crystal, symmetry, functional, unit-cell volume [Å³], number of formula units Z, volume per atom [Å³]
CaS2O7, P-1, r²SCAN, 336.4, 2, 16.82